{"formula": "monoclinic SbVO4", "sg": "C2", "xc": "DFT-r2SCAN", "unit-cell volume (12 atoms) [Å³]": 199.4, "volume per atom [Å³]": 16.62}
{"formula": "HfRuRhZn", "sg": "Pmmm", "xc": "DFT-r2SCAN", "unit cell volume (Z = 1) [Å³]": 60.04, "volume per atom [Å³]": 15.01}
{"formula": "zincblende aluminum arsenide", "xc": "PET-OMAD-S+D3(BJ) (machine-learned potential)", "unit cell volume (8 atoms) [Å³]": 178.0, "volume per atom [Å³]": 22.25}
{"formula": "B2 TiRu", "sg": "Pm-3m", "xc": "MACE-MPA-0 (machine-learned potential)", "volume of the unit cell (Z = 1) [Å³]": 29.13}
{"formula": "trigonal Hf2TaSe3Te3", "sg": "P3m1", "xc": "r2SCAN+rVV10", "cell volume [Å³]": 240.8, "number of atoms in the cell": 9, "volume per atom [Å³]": 26.75}
{"formula": "cubic TiCu2Al", "sg": "Fm-3m", "xc": "PET-OMat-S (machine-learned potential)", "cell volume V (Z = 4) [Å³]": 218.0}
{"formula": "trigonal LaMnFeO6", "sg": "P312", "xc": "r2SCAN+U", "volume of the unit cell [Å³]": 109.5, "number of formula units Z": 1, "volume per atom [Å³]": 12.17}
{"formula": "FeB-type HfSi", "sg": "Pnma", "xc": "DFT-PBE", "unit-cell volume (8 atoms) [Å³]": 137.4, "volume per atom [Å³]": 17.17}